According to r2SCAN+U, Ag2NiSnF8 (P2/m) has an electron density of states mass of 0.56 m_e, an effective density of conduction states at 300 K of 1.1e+19 per cm³, a distance to the next conduction band of its spin of 1.45 eV, a hole mass of 9.3 m_e, a hole density of states mass of 16 m_e and an effective density of valence states at 300 K of 1.6e+21 per cm³.
According to r2SCAN, lanthanum niobate (I41/a) has a strongest infrared line of 646 cm-1, a strongest infrared line's intensity of 3299 km/mol, a total infrared intensity of 6523 km/mol and a highest polar longitudinal frequency of 822 cm-1.